First-principles data

LaFeF6 (space group Fm-3m) by GGA-PBEsol (remark: other calculations of this phase find no net moment) => net magnetic moment 5.00 μB per formula unit
Na3VBr6 (space group C2) by r2SCAN+D3(BJ) => net magnetic moment 2.0 μB per formula unit
KEuGeS4 (space group P2_1) by GGA-PBE => net magnetic moment 6.00 μB per formula unit
6H-perovskite Ba3LaRu2O9 by r²SCAN (remark: the magnetic order is undecided) => net magnetic moment 0.00 μB per formula unit
Pu2InGe (space group P4/mmm) by PBEsol+SOC (remark: not the ground state) => net magnetic moment 0.00 μB per formula unit
GdIn3Ga6Al (space group R-3c) by PBE+U => net magnetic moment 0.00 μB per formula unit
PdNiF6 (space group R-3) by r2SCAN+rVV10 => net magnetic moment 2.0 μB per formula unit
RaIrGa4 (space group Pmma) by r²SCAN => net magnetic moment 0.00 μB per formula unit
Na3CrF6 (space group P21/c) by r²SCAN => net magnetic moment 3.0 μB per formula unit
Li3Cu5Hf2S8 (space group P-42m) by GGA-PBE => net magnetic moment 0.00 μB per formula unit
Fe3Ga2Te2 (space group C2/m) by r²SCAN => net magnetic moment 0.00 μB per formula unit
Be5Si3 (space group Cmcm) by r²SCAN => net magnetic moment 0.00 μB per formula unit
MnNiAl2 (space group I4/mmm) by r²SCAN => net magnetic moment 0.00 μB per formula unit
MnPS4 (space group C2/m) by HSE (remark: other calculations of this phase find no net moment) => net magnetic moment 4.00 μB per formula unit
CdMnZnSe3 (space group Imm2) by GGA-PBEsol (remark: not the ground state) => net magnetic moment 5.00 μB per formula unit
K2LiAlP2 (space group Ibam) by HSEsol => net magnetic moment 0.00 μB per formula unit
BeO (space group P42/mnm) by r²SCAN => net magnetic moment 0.00 μB per formula unit
Ni2InO4 (space group Fd-3m) by r²SCAN => net magnetic moment 3.00 μB per formula unit
Zn2SnSiN4 (space group Pmn2_1) by HSE => net magnetic moment 0.00 μB per formula unit
Ca2MnO3 (space group Immm) by HSEsol (remark: other calculations of this phase find no net moment) => net magnetic moment 3.00 μB per formula unit
LaAl12 (space group I4/mmm) by r²SCAN => net magnetic moment 0.00 μB per formula unit
Sm2LuMnO6 (space group P2_1/c) by r2SCAN+U (remark: 4f moments left out) => net magnetic moment 0.00 μB per formula unit
KTi3ON3 (space group P4/nmm) by r²SCAN => net magnetic moment 0.00 μB per formula unit
UCuAs2 (space group P4/nmm) by HISS (remark: other calculations of this phase find no net moment) => net magnetic moment 2.14 μB per formula unit